Calculated properties

Calculations on a film with its surfaces parallel to the (100) planes of MgLa2P2 (thickness: approx. 12 Å, indexing: ordered cell, substitution: Sm for outermost La) with HSE06 yield a calculated electronic band gap of 0.00 eV.
Calculations on Ag substituting for Cu in Cu2ZnSiS4 [Pmn21] (1 in 8) with HSE06 yield a calculated widest DOS gap near the Fermi level EF of 2.614 eV and a calculated gap between the highest occupied and lowest unoccupied levels of 2.614 eV. Measurements on undoped Cu2ZnSiS4 (wurtz-stannite, Pmn21) find a band gap of 2.97 eV (300 K, indirect).
With PBEsol, we obtain for LaYSi2O7 [No. 5] an electron effective mass of 0.55 m0.
With r2SCAN, we obtain for HfTaSi(201) surface [No. 62] an E_vac − EF of 4.07 eV.
With r2SCAN, we obtain for CaGeF6 [No. 148] a nearest-neighbour Ge–F distance of 1.80 Å and a nearest-neighbour Ca–F distance of 2.26 Å.
With HSE06 + SOC, we obtain for the Al0.0625Ga0.9375As/AlAs heterojunction, strained to GaAs (001) a band offset CBM(second layer) − CBM(first layer) of 0.048 eV, a band offset VBM(first layer) − VBM(second layer) of 0.550 eV, a calculated bandgap of the first layer of 1.373 eV and a calculated bandgap of the second layer of 1.971 eV.
With r2SCAN+rVV10, we obtain for MnMoSe4 [No. 187] (temp. 600 K) a lattice component of thermal conductivity (κl) of 14 W m⁻¹ K⁻¹, a phonon thermal conductivity of the isotopically pure crystal of 14 W m⁻¹ K⁻¹, a phonon thermal conductivity for a grain size of 100 nm of 7.8 W m⁻¹ K⁻¹, a lattice contribution to the thermal diffusivity of 6.9 mm²/s, a volumetric specific heat at constant volume of 1.96 MJ/(m³ K) and a specific-heat-weighted anharmonic phonon linewidth in percent of frequency of 1.1.
With r2SCAN, we obtain for Sr2Pb [Pnma] a distance to the convex hull of 0.0 meV atom⁻¹, an atomization energy per atom of 2.85 eV/atom, a D_calc of 5.41 g/cm^3 and a DFT+SOC formation energy of -0.734 eV/atom.
With r2SCAN+rVV10, we obtain for Sr4AuBi2Sb2 [C2/m] a CIE L* of 73, a CIE 1976 a* coordinate of -2, a CIE 1976 b* coordinate of -2 and a CIELAB chroma C* of 3.
Calculations on Sr2HgAsP [Cmc21] with r2SCAN+rVV10 yield an electron density-of-states effective mass of 0.14 m0, an electron effective density of states (Nc) at 300 K of 1.4e+18 per cm³, an energy difference between the first and second conduction bands of 0.74 eV, a hole mass of 0.40 m0, a valence band DOS mass of 0.53 m0 and a hole effective density of states (Nv) at 300 K of 9.8e+18 per cm³.
Calculations on Sr2GdCu2GaO7 [No. 46] with r2SCAN yield a separation of the two highest valence bands in the VBM spin channel of 0.00 eV.
Calculations on tristrontium aluminate (Sr3Al2O6) [No. 139] (temp. 300 K) with r2SCAN yield a κL along a in a single 100 nm grain of 7.8 W m⁻¹ K⁻¹, a b-axis κph within one 100 nm crystallite of 7.8 W m⁻¹ K⁻¹ and a c-axis κph within one 100 nm crystallite of 3.8 W m⁻¹ K⁻¹.
Calculations on NaLiH2 [No. 166] with r2SCAN yield an energy spacing of the two uppermost valence bands of 0.97 eV.
Calculations on VRuRh2 [No. 123] with r2SCAN yield a shear modulus G of 167 GPa, a Young modulus of 419 GPa, a Poisson's ratio (μ) of 0.26, a D_calc of 11.1 g/cm^3, a bulk modulus −V(∂P/∂V) of 288 GPa and an A^U of 0.63.
With rev-vdW-DF2, we obtain for ZrTi2S6 [No. 162] a D_calc of 3.49 g/cm^3.
Calculations on Pt3Rh/ZrO2 with r2SCAN with HSE06 band edges (remark: a learned potential made the glass; doubtful) yield a Schottky barrier height for holes of 2.80 eV.